Computed values

LDA predicts that a neutral platinum-on-yttrium antisite defect in C15 Pt$_{2}$Y (24-atom supercell) has a DOS within ~0.4 eV of E$_{F}$ of 0.580 states/eV per atom. WC gives rhodium cobalt arsenide (RhCoAs) (Pnma, No. 62) a DOS within ~0.4 eV of E$_{F}$ of 0.848 states/eV per atom, a spin polarization near E$_{F}$ of -21.04 % and a maximum local spin moment of 0.352 μB. LDA predicts that CsCl-type TaW has a DOS within ~0.4 eV of E$_{F}$ of 0.703 states/eV per atom and an alloy formation energy referenced to the Im-3m phases of tungsten and tantalum of -114.4 meV atom⁻¹. rSCAN gives L12 TaRh$_{3}$ (Pm-3m, No. 221) a DOS within ~0.4 eV of E$_{F}$ of 0.547 states/eV per atom. PBE predicts that F substituting for O (next to 2 Zr) in NbZrO4 (P-4m2) (1 in 16) has a DOS within ~0.4 eV of E$_{F}$ of 0.473 states/eV per atom. PBEsol gives the Ta-V-Al compound TaVAl$_{6}$ (Cmmm, No. 65) a DOS within ~0.4 eV of E$_{F}$ of 0.243 states/eV per atom and a mixing energy relative to VAl$_{3}$ and TaAl$_{3}$ in the I4/mmm structure of 8.785 meV atom⁻¹. r2SCAN+rVV10 predicts that Ti4TaNbMoAl9 (Pmmm) has a DOS within ~0.4 eV of E$_{F}$ of 0.555 states/eV per atom. PBEsol predicts that titanium indium nitride (TiInN$_{2}$) (P4/nmm, No. 129) ((2,2) superlattice) has a DOS within ~0.4 eV of E$_{F}$ of 0.258 states/eV per atom, a modulus of rigidity (Hill average) of 131.2 GPa, a VRH Young's modulus of 326.0 GPa, an isotropic Poisson ratio (VRH) of 0.242, a v$_{L}$ (polycrystal) of 7.336 km s⁻¹ and an isotropic aggregate V$_{S}$ of 4.280 km s⁻¹. r2SCAN gives fcc Ir (Fm-3m, No. 225) a DOS within ~0.4 eV of E$_{F}$ of 0.895 states/eV per atom. PBEsol gives copper-site platinum (site 1 of 2) in famatinite Cu$_{3}$SbS$_{4}$ (1/12 substitution) a DOS within ~0.4 eV of E$_{F}$ of 0.411 states/eV per atom. LDA gives Co substituting for Ru (site 3 of 5) in MoRu4 (P-6m2) (12.5% Co) a DOS within ~0.4 eV of E$_{F}$ of 1.000 states/eV per atom, a spin polarization near E$_{F}$ of -1.20 % and a maximum local spin moment of 0.945 μB. PBEsol gives the Y-Cu-Al compound YCu$_{4}$Al$_{8}$ (Immm, No. 71) a DOS within ~0.4 eV of E$_{F}$ of 0.269 states/eV per atom. GFN1-xTB (tight binding) gives a neutral boron-on-arsenic antisite defect (site 2 of 2) in B$_{5}$N$_{3}$As$_{2}$ (R3m, No. 160) (40-atom supercell) a DOS within ~0.4 eV of E$_{F}$ of 0.059 states/eV per atom. r2SCAN gives Sc$_{3}$B$_{5}$N$_{8}$ (P3m1, No. 156) a DOS within ~0.4 eV of E$_{F}$ of 0.254 states/eV per atom. PBE gives cobalt platinum nickel silicide (Co$_{3}$PtNi$_{4}$Si$_{4}$) (Pm, No. 6) (+3.6% [010]/[100] shear strain) a DOS within ~0.4 eV of E$_{F}$ of 0.627 states/eV per atom, an elastic strain energy of 4.665 meV atom⁻¹ and a τ$_{shear}$ of 3.657 GPa. WC gives the Mo-Al compound MoAl$_{5}$ (P6$_{3}$22, No. 182) a DOS within ~0.4 eV of E$_{F}$ of 0.201 states/eV per atom. PBEsol predicts that Hf8C5 (R-3m) (on the lattice of Ti8C5) (remark: doubtful: the average over energy may be far from the value at the Fermi level itself, and can even change the other way) has a DOS within ~0.4 eV of E$_{F}$ of 0.361 states/eV per atom. SCAN gives Mg3Cd (P63/mmc) (remark: doubtful: the k-mesh, or the interpolation on it, may be too coarse) a DOS within ~0.4 eV of E$_{F}$ of 0.297 states/eV per atom. PBEsol gives rock-salt ScAs (Fm-3m) a DOS within ~0.4 eV of E$_{F}$ of 0.151 states/eV per atom, a modulus of rigidity (Hill average) of 56.69 GPa, a VRH Young's modulus of 141.3 GPa, an elastic stiffness coefficient c$_{11}$ of 212.1 GPa, an elastic stiffness coefficient c$_{12}$ of 33.30 GPa and an elastic stiffness coefficient c$_{44}$ of 41.42 GPa. r2SCAN gives ordered PtCoGa$_{1.5}$Al$_{1.5}$ (Pm, No. 6) a DOS within ~0.4 eV of E$_{F}$ of 0.475 states/eV per atom. LDA predicts that KSbSTe (Pmm2, No. 25) (remark: doubtful) has a DOS within ~0.4 eV of E$_{F}$ of 0.392 states/eV per atom. r2SCAN predicts that the Ag-Pt-Au compound AgPtAu (C2/c, No. 15) has a DOS within ~0.4 eV of E$_{F}$ of 0.421 states/eV per atom and a mixing energy relative to Ag$_{2}$Au and Pt$_{2}$Au in the C2/c structure of -17.25 meV atom⁻¹. WC gives the Fe-Co compound Fe$_{4}$Co (I4/m, No. 87) a DOS within ~0.4 eV of E$_{F}$ of 0.830 states/eV per atom, a spin polarization near E$_{F}$ of 12.30 % and a maximum local spin moment of 2.413 μB. RPBE gives hcp Ba (P6$_{3}$/mmc, No. 194) a DOS within ~0.4 eV of E$_{F}$ of 1.259 states/eV per atom and an E − E$_{bcc}$ of 166.3 meV atom⁻¹.